Within r²SCAN+rVV10, GdICl2 (C2/m) is found to have a conventional cell volume of 563.2 Å³ and a number of formula units Z of 4.